DFT results

WC gives CdZn5S4Se2 in P3m1 (at 2 GPa) a volume of 20.5 Å³/atom.

r²SCAN gives Li2Sr2ZrS5 in C2/m an energy above the convex hull of 25 meV per atom, a cohesive energy (E_coh) of 4.72 eV/atom and a density ρ of 3.38 g cm⁻³.

vdW-DF3-opt1 predicts that PdAl₂ in No. 225 has a C44 of 39.22 GPa, a ν (Hill average) of 0.363, a vL (polycrystal) of 5.608 km/s, a polycrystalline shear wave velocity of 2.603 km/s and an elastic-constant Debye temperature TD of 338.8 K.

HSE gives the (110) surface of Ca2LaNi in P4mm (5.0 Å film) (remark: doubtful: it includes the strain energy of another functional's geometry) a surface energy of 0.50 J m⁻².

Measurements on unstrained CdSe (P63mc) find a hole mass of 0.6 m_e (density-of-states). r²SCAN gives wurtzite CdSe in No. 186 (+2.4% uniaxial strain along [1-100], other dimensions held) a hole effective mass mh* harmonically averaged over directions of 0.280 mₑ, an E(ε) − E(0) of 3.684 meV per atom and a uniaxial tensile stress (negative in compression) of 1.692 GPa.

r2SCAN+rVV10 gives C15HClF10N2O2 in Cmc21 an O NQCC (absolute value) of 9.16 MHz, a highest NQR transition frequency for O of 2.75 MHz, a zz component of the N electric-field-gradient tensor in its principal axis system of -9.59 ×10²¹ V/m², an asymmetry parameter of the electric field gradient at N of 0.20, a N NQCC (absolute value) of 4.74 MHz and a highest NQR transition frequency for N of 3.79 MHz.

HSE predicts that a (111) slab of Ag₂O₃ in No. 43 (terminated by O over Ag, from the bulk band edges) has a VBM depth below vacuum of 7.54 eV.

r²SCAN gives Cu₂InSeS₂ in No. 9 (remark: metallic, and in good metals electrons carry most of the heat) a κe (Wiedemann–Franz, 300 K) of 20 W m-1 K-1, a B/G of 3.19, a longitudinal acoustic velocity of 4.53 km/s, a transverse sound velocity of 2.13 km/s, an average acoustic velocity of 2.40 km/s, a ΘD of 259 K and a minimum lattice thermal conductivity κ_min of 0.65 W m-1 K-1.

r²SCAN gives W₂Co₃P in No. 194 a modulus of rigidity of 182 GPa, a modulus of elasticity in tension of 459 GPa, a Poisson coefficient of 0.26, a density ρ of 13.7 g cm⁻³, a bulk modulus (K) of 321 GPa and a universal anisotropy of 0.19.

r²SCAN gives La₃Pt₈Ga in No. 160 an E_form of -1.03 eV/atom.

r2SCAN+rVV10 predicts that C₁₇H₂₃Cl₂N₃O₂Zn in No. 1 has a zz component of the Zn electric-field-gradient tensor in its principal axis system of 3.46 ×10²¹ V/m², an asymmetry parameter of the electric field gradient at Zn of 0.49, a Zn NQCC (absolute value) of 10.2 MHz and a highest NQR transition frequency for Zn of 2.94 MHz.

r2SCAN+rVV10 predicts that tetragonal Mo₅Si₃(101) on tetragonal MoO₂(100) has a work of separation of 2.79 J m⁻², a shortest interfacial contact distance of 1.86 Å and a Φ(film) − Φ(substrate) of -1.97 eV.

r2SCAN+U predicts that Li2VO3 in C2/m has a highest magnetic moment on any atom of 0.78 μB, a magnetic polarization J of 0.00 T and an energy advantage of parallel spin alignment over the best alternative arrangement of -9 meV per magnetic atom.

r²SCAN predicts that CaLa₂Cu₆ in No. 191 (remark: metallic, and in good metals electrons carry most of the heat) has a B/G of 4.08, a longitudinal acoustic velocity of 3.74 km/s, a transverse sound velocity of 1.61 km/s, an average acoustic velocity of 1.82 km/s, a ΘD of 198 K and a minimum lattice thermal conductivity κ_min of 0.52 W m-1 K-1.

r2SCAN with HSE06 band edges gives substitutional molybdenum on the arsenic site in AgSnO(AsO₄) in No. 15 (in equilibrium with the phases into which the crystal would decompose) (remark: further charges may be stable) a defect formation energy E^f for a mid-gap Fermi level of 0.64 eV.

r2SCAN+rVV10 gives Fr₂PtI₆ in No. 225 an energy above the convex hull of 0.0 meV per atom, a density ρ of 6.24 g cm⁻³ and a formation enthalpy with spin-orbit coupling of -0.932 eV/atom.

PET-OMAD-S (machine-learned potential) gives NiPdAuZn₃ in No. 139 (-0.75% biaxial strain in the (110) plane) a volume of 13.4 Å³/atom.

r²SCAN gives Ag₂BeSnTe₄ in No. 121 a net magnetic moment μ of 0.00 μB/atom.

r2SCAN+U predicts that La3MnGa5O14 in P321 has a B/G of 2.87, a longitudinal acoustic velocity of 6.04 km/s, a transverse sound velocity of 2.95 km/s, an average acoustic velocity of 3.31 km/s, a ΘD of 420 K and a minimum lattice thermal conductivity κ_min of 1.2 W m-1 K-1.

When CrOCl (Pmmn) is measured, the formation enthalpy is -566.47 kJ/mol (298 K). GGA-PBEsol predicts that CrOCl in No. 59 has an E_form of -1.61 eV/atom.

When Ti (P63/mmc) is measured, the work function is 4.14 eV (mean of literature values, contact potential). r²SCAN predicts that a (001) slab of Ti in No. 63 (terminated by Ti over Ti) has a work function φ of 4.03 eV.

MACE-MPA-0 (machine-learned potential) predicts that NaLaSn₂O₆ in No. 123 has a volume of 13.6 Å³/atom.

r²SCAN predicts that a (211) slab of HfZrO₄ in No. 109 (terminated by O over Hf, O, O and Zr, from the bulk band edges) has an E_vac − E_CBM of 2.55 eV.

r²SCAN predicts that a (100) slab of celestine (SrSO₄) (terminated by O over Sr, from the bulk band edges) has an E_vac − E_CBM of -0.72 eV.

EAM (force field) predicts that Pd₇Pb in No. 225 (at 2 GPa) has a volume of 16.1 Å³/atom.

r2SCAN+U gives RbTl2MoF6 in P21/c a valence band effective density of states Nv at 300 K of 1.4e+21 cm^-3, an energy offset ΔE to the next same-spin valence band of 0.00 eV and an absolute energy difference between the majority- and minority-spin VBMs of 1.79 eV.

r2SCAN+rVV10 predicts that LaMg3As3 in P63/mmc has a volume of 25.3 Å³/atom.

r²SCAN gives Y₂RhAl₄Ge₂ in No. 139 a mean Y Bader volume of 16.6 Å3, a mean Rh Bader volume of 37.6 Å3, a mean Al Bader volume of 9.2 Å3 and a mean Ge Bader volume of 32.0 Å3.

r²SCAN predicts that VMnFeGe in No. 216 has a V 3d partial density of states at the Fermi level per eV per V atom of 0.12, a Mn 3d partial density of states at the Fermi level per eV per Mn atom of 0.068, a Fe 3d partial density of states at the Fermi level per eV per Fe atom of 0.069, a Ge 4s partial density of states at the Fermi level per eV per Ge atom of 0.00 and a Ge 4p partial density of states at the Fermi level per eV per Ge atom of 0.003.

r²SCAN gives SrPtTeO₆ in No. 149 a lowest ω_opt(Γ) (< 0 if imaginary) of 126.0 1/cm, an average high-frequency dielectric constant of 4.059, a directionally averaged long-wavelength refractive index of 2.015 and a birefringence (ne − no) of -0.393.

In the lab, SiO2 (phase not stated) shows a density of 2.65 g/cm³ (crystalline). In the lab, SiO2 (quartz, P3121) shows a cohesive energy of 6.395 eV per atom (0 K). r²SCAN gives SiO₂ in No. 19 a density ρ of 2.22 g cm⁻³, an E_compound − E_competing phases of 10 meV per atom and a cohesive energy (E_coh) of 6.46 eV/atom.

GGA-PBEsol predicts that KLiHgF₆ in No. 149 has an E_form of -1.79 eV/atom.